| crystal | symmetry | functional | VB1–VB2 splitting [eV] |
|---|---|---|---|
| Cs3NbF8 | P6_3mc, no. 186 | r2SCAN | 0.06 |
| La2CuInS5 | Cmc2_1, no. 36 | r2SCAN | 0.20 |
| RbSn2(AsO4)3 | R-3c | r2SCAN | 0.00 |
| K2Hf(AsO4)2 | P-3, no. 147 | r2SCAN | 0.00 |
| Sr6CeO8 | Fm-3m | r2SCAN | 0.00 |
| LiRhS2 | P-3m1, no. 164 | r2SCAN | 0.52 |
| Cs2NaBAs2 | C2/m, no. 12 | r2SCAN+rVV10 | 0.04 |
| K3TaTe3S | R3m, no. 160 | r2SCAN+rVV10 | 0.40 |
| tetrahydroxydiboron (H4B2O4) | P2_1/c, no. 14 | r2SCAN+rVV10 | 0.00 |
| Sr2PtZrO6 | Fm-3m | r2SCAN | 0.00 |
| ordered AlTeI0.5Br0.5 | Cm, no. 8 | r2SCAN+rVV10 | 0.06 |
| alpha-LiUO2(AsO4) | P-1 | r2SCAN | 0.01 |
| sodium diselenide (Na2Se2) | P-62m, no. 189 | r2SCAN+rVV10 | 0.00 |
| Sc2OSe2 | Ibam | r2SCAN | 0.61 |
| LaGeF7 | P2_1/c, no. 14 | r2SCAN | 0.00 |
| CaTm2S4 | Pnma, no. 62 | r2SCAN | 0.11 |
| (NO)(IF5)(NO3) | P-1, no. 2 | r2SCAN+rVV10 | 0.00 |
| K3CaZn2F9 | P-3m1, no. 164 | r2SCAN | 0.00 |
| KCaLaCl6 | P-31c, no. 163 | r2SCAN+rVV10 | 0.00 |
| MoO3 | R3c | r2SCAN | 0.00 |
| C7H13CoN6 | P21/m | r2SCAN+rVV10 | 0.00 |
| Li2AgI3 | Cc, no. 9 | r2SCAN+rVV10 | 0.00 |
| BaLaAuTe3 | P2_1/m, no. 11 | r2SCAN+rVV10 | 0.28 |
| Ca2AlNbO6 | C2/m, no. 12 | r2SCAN | 0.21 |
| NaCd2AlS4 | I-42m, no. 121 | r2SCAN | 0.17 |
| SrSnS2 | P2_1/c, no. 14 | r2SCAN+rVV10 | 0.16 |
| C8H10Br3NO8Pb | P-1, no. 2 | r2SCAN+rVV10 | 0.18 |
| C34H35N3O2 | P1, no. 1 | r2SCAN+rVV10 | 0.16 |
| LiLaSe2 | R-3m, no. 166 | r2SCAN+rVV10 | 0.24 |
| KNO | C2/m | r2SCAN | 0.28 |
| CsBrF4 | Immm | r2SCAN | 0.33 |
| C13H11BrN2O3S | P2_1, no. 4 | r2SCAN+rVV10 | 0.00 |